Computed values

SrAl₄ intermetallic (space group I4/mmm) by r²SCAN → total magnetic moment per atom 0.00 μB per atom
cesium sodium scandium hydride Cs₂NaScH₆ (space group Fm3̄m) by GGA-PBEsol → hole effective mass (harmonic mean over directions) 0.998 mₑ, Hill shear modulus 14.79 GPa, Young's modulus (Voigt–Reuss–Hill average) 35.92 GPa, elastic stiffness coefficient c11 33.94 GPa, elastic stiffness coefficient c12 14.43 GPa
Y₄TiO₄Se₄(001) surface (space group C2/m), terminated by Se over Ti, from the bulk band edges by HSE → surface IP 6.42 eV
NbMo₃Fe₈ intermetallic (space group P3m1) by r²SCAN → slope of ln(magnetic moment) vs. ln(volume) 0.91, K 198 GPa